Simulation summary

Crystal & Symmetry & System & Theory & Remark & Result \\
\hline
C₆H₄F₃N & P2₁2₁2₁, no. 19 & - & r²SCAN+rVV10 shifted to the HSE06 gap & - & onset of direct absorption at 1 per μm 4.75 eV; calculated onset above band gap 0.07 eV; onset of direct absorption at 10 per μm 4.91 eV; direct absorption at 589 nm 0.00 per μm; efficiency of an ideal solar cell 0.5 μm thick by direct absorption 0.0 % \\
BaAu₁₂Al₆ & R-3m, no. 166 & - & r2SCAN & - & permittivity at 633 nm (ε1) -20; permittivity at 633 nm (ε2) 16 \\
RbSbB2O6 & Pmn21 & - & r2SCAN & - & distance to the next valence band 0.00 eV \\
ScNi2Pt & P4/mmm & - & r2SCAN & - & site moments (Sc) -0.09 μB; site moments (Ni) 0.41 μB; site moments (Pt) 0.09 μB \\
PdAuZn & I4mm, no. 107 & - & r2SCAN & - & elastic constant (C11) 162 GPa; elastic constant (C12) 153 GPa; elastic constant (C13) 145 GPa; elastic constant (C33) 169 GPa; elastic constant (C44) 67.4 GPa; elastic constant (C66) 53.7 GPa \\
TiNb₂ & C2/m, no. 12 & - & r2SCAN & - & colour CIELAB (L*) 81; colour CIELAB (a*) 1; colour CIELAB (b*) 4; colour CIELAB (C*) 4 \\
Ti₆Ge₅ & Ibam, no. 72 & temp. 300 K & r2SCAN & metallic, and in good metals electrons carry most of the heat; the lattice part leaves out scattering by electrons, so may be too high & electronic thermal conductivity by Wiedemann Franz at 300 K 4.2 W/(m K); lattice thermal conductivity (a) 6.5 W/(m K); lattice thermal conductivity (b) 4.8 W/(m K); lattice thermal conductivity (c) 6.5 W/(m K) \\
zincite (ZnO) & - & Ag substituting for Zn paired with H in an interstitial position & HSE06 & - & net spin moment (charge +1) 1 μB; net spin moment (charge 0) 0 μB \\
MnSeF & P3m1, no. 156 & shear strain of +1.5% between the [11-20] and [1-100] directions & rVV10 & - & lowest optical phonon at the zone centre (negative if imaginary) 126.6 cm⁻¹ \\
MoSn3As6 & R-3m & - & r²SCAN+rVV10 & - & volume 23 Å³ per atom \\
Sc₇Cl₁₂ & R3, no. 146 & - & r2SCAN & - & elastic constant (C15) 1.6 GPa \\
SrRu₄Sb₁₂ & Im-3, no. 204 & - & r2SCAN & - & vibrational free energy (50 K) 25 meV/atom; vibrational free energy (100 K) 20 meV/atom; vibrational free energy (200 K) -2 meV/atom; vibrational free energy (298 K) -36 meV/atom; vibrational free energy (600 K) -184 meV/atom; vibrational free energy (1000 K) -439 meV/atom \\
UNp5S6 & C2/m & - & r2SCAN & - & net moment 0.0 μB per atom \\
Mg₂GeO₄(110) (Fd-3m) with a SrP(10-10) (P-62m) overlayer & - & - & r²SCAN+rVV10 with HSE06 band edges & - & valence offset (film less substrate) 3.74 eV; conduction offset (film less substrate) -0.37 eV \\
GeC & P3m1, no. 156 & cell parameters taken from SiC & r²SCAN+D3(BJ) & - & mean electron mass 0.46 electron masses \\
GdGa₃O₆ & R3, no. 146 & -1.2% uniaxial strain parallel to [0001] & HSE06 & - & lowest optical phonon at the zone centre (negative if imaginary) 127.4 cm⁻¹ \\
ScHf₅Zr₃ & P6₃/mcm, no. 193 & - & r2SCAN & - & volume 22 Å³ per atom \\
Sr3CaO4 & Pm-3m & neutral Ca-on-Sr antisite, 32-atom cell & DD-r²SCANH & - & calculated widest gap near the Fermi level 6.239 eV; calculated gap between filled and empty levels 6.239 eV \\
Ce₃ReN₆ & Cmc2₁, no. 36 & - & r2SCAN & - & magnetisation 0.076 T; spin polarisation at Fermi level 100 % \\
LiUFe₄P₄ & Cmmm, no. 65 & - & PBEsol & - & volume 13 Å³ per atom \\
In₄NPSb₂ & R3m, no. 160 & (0001) plane strained biaxially by +1.5% & PBEsol & - & volume 28 Å³ per atom \\
La₆OsPt₂Cl₃ & C2/m, no. 12 & - & r²SCAN+rVV10 & - & plasma frequency 2.46 eV; rms Fermi velocity 3.21 ×10⁵ m/s; resistivity times mean free path 27.5 ×10⁻¹⁶ Ω m²; lowest plasma frequency 1.17 eV; highest plasma frequency 2.93 eV; resistivity times mean free path along best axis 20.0 ×10⁻¹⁶ Ω m² \\
Ag2ZnSn & P4/mmm & - & r2SCAN & - & permittivity at 633 nm (ε1) -15; permittivity at 633 nm (ε2) 15 \\
La₄AuAsSe₂ & P2/m, no. 10 & - & r²SCAN+rVV10 & - & states at the Fermi level per eV per atom of its element (La 5d) 0.99; states at the Fermi level per eV per atom of its element (La 4f) 0.11; states at the Fermi level per eV per atom of its element (Au 5d) 0.046; states at the Fermi level per eV per atom of its element (As 4s) 0.003; states at the Fermi level per eV per atom of its element (As 4p) 0.080; states at the Fermi level per eV per atom of its element (Se 4p) 0.082 \\